{"compound": "CaMg5Sb4", "space_group": "P-3m1", "method": "r2SCAN+rVV10", "electron effective mass m* [mₑ]": 0.33}
{"compound": "HInO4Se", "space_group": "P-1", "method": "r2SCAN meta-GGA", "electron effective mass m* [mₑ]": 1.50}
{"compound": "Ca2Hf3S8", "space_group": "C2/m", "method": "r2SCAN meta-GGA", "electron effective mass m* [mₑ]": 0.78}
{"compound": "C13H15Cl2NO2", "space_group": "P-1", "method": "r2SCAN+rVV10", "electron effective mass m* [mₑ]": 3.90}
{"compound": "AsCa4I5", "space_group": "C2/m", "method": "r2SCAN+rVV10", "electron effective mass m* [mₑ]": 0.58}
{"compound": "BiCsNa2", "space_group": "P-3m1", "method": "r2SCAN+rVV10", "electron effective mass m* [mₑ]": 0.12}
{"compound": "CeRhSe3", "space_group": "Pnma", "method": "r2SCAN meta-GGA", "electron effective mass m* [mₑ]": 0.96}
{"compound": "SrLa2WO7", "space_group": "P21/c", "method": "r2SCAN meta-GGA", "electron effective mass m* [mₑ]": 3.60}
{"compound": "Br8Ga2KTl", "space_group": "R-3", "method": "r2SCAN+rVV10", "electron effective mass m* [mₑ]": 0.70}
{"compound": "NaAuI2", "space_group": "R-3m", "method": "r2SCAN+rVV10", "electron effective mass m* [mₑ]": 0.37}
{"compound": "Cl4S3Sc4Se", "space_group": "Fmm2", "method": "rVV10", "remark": "doubtful", "electron effective mass m* [mₑ]": 2.59}
{"compound": "CaMgRb2Sb2", "space_group": "P-4m2", "method": "SOGGA", "electron effective mass m* [mₑ]": 0.16}
{"compound": "alpha-B4LaO12Sc3", "method": "r2SCAN meta-GGA", "electron effective mass m* [mₑ]": 41.00}
{"compound": "C20H12FeN8Pt", "space_group": "P-1", "method": "r2SCAN+rVV10", "electron effective mass m* [mₑ]": 24.00}
{"compound": "CdZn2SeTeS", "space_group": "Cm", "method": "DFT (PBEsol)", "electron effective mass m* [mₑ]": 0.09}
{"compound": "Er2O2Se", "space_group": "P-3m1", "method": "r2SCAN meta-GGA", "electron effective mass m* [mₑ]": 0.63}